We ran r2SCAN with HSE06's shift on S₀.₆₆In₀.₂Ga₀.₀₈Se₀.₀₆ glass (remark: a learned potential made the glass) and found that its refractive index at 1550 nm is 2.348.